DFT results

Formula  Space group  Case  Method  net spin moment [Bohr magnetons per atom]
hexagonal MnNi$_6$Zn  P$\bar{6}$m2  uniaxially strained by -3.6% along [1$\bar{1}$00], zero transverse strain  PBEsol  0.67
tetragonal WFe$_2$Ni  I$\bar{4}$m2  -  SOGGA  0.71